{"compound": "tetragonal VCr3Ir12", "space_group": "P4/mmm", "method": "r2SCAN", "formation energy from the elements [eV/atom]": -0.32}
{"compound": "orthorhombic ordered Sc0.25Ga0.25Al0.5N", "space_group": "Pmm2", "method": "r2SCAN", "frequency of the lowest Γ-point optical mode (negative values denote imaginary frequencies) [cm^-1]": 156.5, "orientationally averaged electronic relative permittivity ε_r,∞": 5.175, "zero-frequency electronic refractive index (directional average)": 2.275}
{"compound": "tetragonal La3Zn2Ga", "space_group": "P4/mmm", "method": "PBEsol", "bulk elastic modulus [GPa]": 53}
{"compound": "tetragonal K2CdSnS4", "space_group": "I-42m", "method": "LDA", "computed E_g (direct) [eV]": 2.232}
{"compound": "Ag3Sn(100)/indium nitride (10-10) stack", "method": "r2SCAN+rVV10", "remark": "this method failed a lab check: work of separation", "interfacial work of separation [J/m^2]": 1.57}
{"compound": "tetragonal ScCu5Zn2", "space_group": "P4/mmm", "method": "r2SCAN", "mean imaginary part of the interband dielectric function from 800 to 2500 nm": 31}
{"compound": "Na6OTe2", "space_group": "P-3m1", "system": "(10-10) surface, 5.9 Å film", "method": "PBEsol", "surface ionization energy [eV]": 4.52}
{"compound": "monoclinic VSeBr", "space_group": "C2/m", "method": "r2SCAN + spin-orbit coupling", "V orbital moment for magnetization along the b axis [μ_B]": -0.019, "Br orbital moment for magnetization along the b axis [μ_B]": 0.002, "m_orb(V) for M ∥ [0.02 0 1] [μ_B]": -0.011, "m_orb(Br) for M ∥ [0.02 0 1] [μ_B]": 0.002}
{"compound": "monoclinic La2O2(SeO3)", "space_group": "Pc", "method": "r2SCAN", "high-frequency dielectric constant ε_∞": 3.67, "ionic dielectric constant ε_ion": 11.6, "n": 1.92, "birefringence Δn": 0.048, "optical reflectivity at photon energies below E_g": 0.099, "electronic contribution to the polarizability [Å³ per formula unit]": 15.2}
{"compound": "cubic NiRh2Te4", "space_group": "Fd-3m", "method": "r2SCAN", "real part of the dielectric function at 633 nm": 1.9, "imaginary part of the relative permittivity at 633 nm": 22}
{"compound": "monoclinic RbPb2Cl5", "space_group": "P2_1/c", "experiment": "band gap 4.83 eV (monoclinic)", "method": "vdW-DF3-opt2", "computed minimum vertical gap between the valence and conduction bands [eV]": 3.67}
{"compound": "monoclinic Nb2V2CN3", "space_group": "P2/m", "method": "r2SCAN", "computed bandgap energy [eV]": 0.00}
{"compound": "Cs4OI2", "space_group": "I4/mmm", "method": "r2SCAN+rVV10 shifted to the HSE06 gap", "n_∞": 1.73, "high-frequency dielectric constant ε_∞": 3.00, "refractive index at 589 nm": 1.78, "optical birefringence (λ → ∞)": 0.046, "double refraction for 589 nm light": 0.060, "direct absorption onset at α = 1 μm⁻¹ [eV]": 3.48}
{"compound": "cadmium(0001)–dinickel silicide (100) (Co2Si structure) interface", "method": "r2SCAN+rVV10", "interfacial work of separation [J/m^2]": 2.03, "effective work of adhesion min(W_sep, 2γ_metal) [J/m^2]": 0.92, "angle of contact [°]": 0, "separation between the metal and substrate slabs [Å]": 1.80}
{"compound": "tetragonal TaRh6Sn", "space_group": "P4/mmm", "method": "r2SCAN", "electronic DOS at the Fermi energy [per eV per atom]": 0.52}
{"compound": "orthorhombic ordered Hf0.125Zr0.125Ti0.75N", "space_group": "Fmmm", "system": "under +1.5% shear between [100] and [010]", "method": "LDA", "mean density of states in a window of roughly ±0.4 eV centred on E_F [states/eV per atom]": 0.401}